GaIn<sub>3</sub>Cu<sub>4</sub>Ba<sub>2</sub> in P-4m2 by PET-OMat-S (machine-learned potential) => cell volume V 236.8 Å³, number of atoms in the cell 10
Na5V4O8 in P-3m1 by r2SCAN meta-GGA => cell volume V 191.8 Å³, number of atoms in the cell 17